Calculated properties

DFT-r2SCAN gives GaGeAsSe [P3m1] a powder d_eff of 29.4 pm/V, a maximum SHG coefficient d for parallel pump and harmonic polarizations of 40.0 pm/V and a Miller's ratio of 0.055 pm/V. DFT-r2SCAN predicts that TlNbOBr4 [C2] has a powder d_eff of 20.5 pm/V, a maximum SHG coefficient d for parallel pump and harmonic polarizations of 33.1 pm/V and a Miller's ratio of 0.274 pm/V. DFT-r2SCAN gives AgBS2 [I-42d] a powder d_eff of 13.6 pm/V, a maximum SHG coefficient d for parallel pump and harmonic polarizations of 18.5 pm/V and a Miller's ratio of 0.062 pm/V. DFT-r2SCAN gives cubic barium zirconium oxide a powder d_eff of 0.00 pm/V and a maximum SHG coefficient d for parallel pump and harmonic polarizations of 0.00 pm/V. DFT-r2SCAN gives BiScO3 (bismuth scandium oxide) [R3c] a powder d_eff of 7.63 pm/V, a maximum SHG coefficient d for parallel pump and harmonic polarizations of 9.26 pm/V and a Miller's ratio of 0.088 pm/V.